First-principles data

compound  space group  observed  method  ΔH_f [eV/atom]
cubic F2Sr  -  formation enthalpy = -1217 kJ/mol (fluorite)  r²SCAN0  -4.32
Al4As4CaCd7S8  Cm, no. 8  -  r²SCAN+rVV10  -0.85
PdSr2  I4/mmm, no. 139  -  MACE-MPA-0 (machine-learned potential)  -0.41
Ir3W  Pm-3m, no. 221  -  OFR2  -0.28
Mg4Ag11Be  Pm-3m  -  r2SCAN meta-GGA  -0.06
Mg3Au2Zn2P4  P-3m1  -  r2SCAN meta-GGA  -0.37
Na2PbPuTe4  P2/m, no. 10  -  r²SCAN+rVV10  -0.99
Ag2Br7Rb2Tl  I4/mmm, no. 139  -  r²SCAN+rVV10  -1.01